Computed values

1. Nb$_{4}$GaC$_{2}$ (#166): DFT (r2SCAN) unit cell volume (hexagonal axes, 21 atoms) 301.6 Å³, volume per atom 14.36 Å³
2. Sc$_{2}$TiO$_{5}$ (#36): r2SCAN+rVV10 volume of the unit cell (32 atoms) 395.8 Å³